DFT results

Ba-Sr-Ca compound BaSr8Ca2 (C2/m) by r2SCAN -> cohesive energy 1.77 eV/atom, density 2.46 g/cm³
Sr3N (strontium nitride) (P63/mcm) by r2SCAN+rVV10 -> cohesive energy 3.18 eV/atom, density 3.11 g/cm³
KBO2 (potassium metaborate) (I-42d) by AFQMC -> cohesive energy 5.385 eV/atom
Sr-Ca-Ag compound Sr4CaAg (P4/mmm) by r2SCAN -> cohesive energy 2.09 eV/atom, density 3.10 g/cm³
Ba6Ag2P (barium silver phosphide) (P21/c) by r2SCAN -> cohesive energy 2.79 eV/atom, density 4.13 g/cm³